DFT results

r2SCAN gives KHgCdF6 (P312) a cell volume (Z = 1) of 163.5 Å³ and a volume per atom of 18.17 Å³.